Q: What does WC give for Al3 Fe2 Si1 (#227) (remark: doubtful: it includes the strain energy of another functional's geometry)?
A: The formation energy is -0.41 eV/atom.

Task: estimate the r²SCAN result for Cu3 Ni2 Zn2 (#2).
Answer: formation energy -0.08 eV/atom

Task: estimate the r2SCAN+SOC result for In3AlN2Sb2 (Pmm2).
Answer: formation energy 0.01 eV/atom

Task: estimate the r²SCAN result for Au3 Tm1 (#59).
Answer: formation energy -0.79 eV/atom